Calculated properties

| crystal | space group | method | remark | total spin moment per formula unit [μB] |
|---|---|---|---|---|
| Mg8Cd16OSe15S8 | P1 | HSEsol | - | 0.00 |
| EuMnH5 | Pnma | DFT-r2SCAN | - | 5.02 |
| Ir$_4$NiNb$_3$ | I4/mmm | BEEF-vdW | - | 0.00 |
| trinickel disulfide | R32 | PBE+D3 | D3 may have made this false | 0.00 |
| FeMg$_3$Si$_2$O$_8$ | Pmc2$_1$ | WC | other calculations of this phase find no net moment | 4.00 |
| Mo$_2$Al$_3$Bi$_3$Se$_{13}$ | P312 | HSE06+D3 | - | 0.00 |
| U$_2$KO$_6$ | P4/nmm | r²SCAN+U | the magnetic order is undecided | 1.00 |
| Co$_2$LiGe | Fm$\bar{3}$m | DFT-r2SCAN | - | 0.00 |